Calculated properties

formula, space group, theory, wavelength of the dip in R(λ) [nm], reflectivity at the dip wavelength [%]
V6SiSb, "Pm-3, no. 200", r²SCAN, 400, 55